zirconium titanate in P2/c, #13, point defect Ti$_{\mathrm{i}}$, in the growth that favours it most by r²SCAN with HSE06 band edges (remark: further charges may be stable) → formation energy at the VBM for charge state +4 -10.90 eV, formation energy at the VBM for charge state +3 -7.69 eV, formation energy at the VBM for charge state +2 -4.26 eV, formation energy at the VBM for charge state 0 3.25 eV
MgTeO$_4$ in P2/c, #13, point defect H$_{\mathrm{i}}$, in equilibrium with the phases into which the crystal would decompose by r²SCAN with HSE06 band edges (remark: further charges may be stable) → formation energy at the VBM for charge state +1 -1.97 eV, formation energy at the VBM for charge state -1 4.96 eV
Bi$_4$Cu$_4$S$_9$ in Pnma, #62, point defect N$_{\mathrm{S}}$, site 4c at 0.19 0.25 0.25, in the growth that favours it most by r²SCAN with HSE06 band edges → formation energy at the VBM for charge state -1 3.46 eV
C10H14Cl2N4O7P2 in C2/c, C vacancy, site 8f at 0.12 0.17 0.4, in equilibrium with the phases into which the crystal would decompose by r²SCAN+rVV10 with HSE06 band edges (remark: further charges may be stable) → formation energy at the VBM for charge state +2 -0.08 eV, formation energy at the VBM for charge state +1 0.93 eV, formation energy at the VBM for charge state 0 1.86 eV, formation energy at the VBM for charge state -1 4.36 eV, formation energy at the VBM for charge state -2 8.59 eV
γ-yttrium pyrosilicate in P2$_1$/c, #14, point defect H$_{\mathrm{i}}$, in the growth that favours it most by r²SCAN with HSE06 band edges → formation energy at the VBM for charge state +1 -1.97 eV, formation energy at the VBM for charge state 0 3.19 eV, formation energy at the VBM for charge state -1 6.50 eV
Sr$_6$TiO$_8$ in Fm$\bar{3}$m, #225, point defect Cl$_{\mathrm{O}}$, site 24e at 0.2 0 0, in the growth that favours it most by r²SCAN with HSE06 band edges (remark: further charges may be stable) → formation energy at the VBM for charge state +1 -3.62 eV
AgCdAlTe3 in Cm, Fe on Al's site, in the growth that favours it most by r²SCAN+rVV10 with HSE06 band edges → formation energy at the VBM for charge state 0 0.45 eV, formation energy at the VBM for charge state -1 0.93 eV, formation energy at the VBM for charge state -2 2.65 eV
MgGa2GeN4 in I-42m, C on N's site, in the growth that favours it most by r²SCAN with HSE06 band edges → formation energy at the VBM for charge state +1 2.34 eV, formation energy at the VBM for charge state 0 2.55 eV, formation energy at the VBM for charge state -1 4.36 eV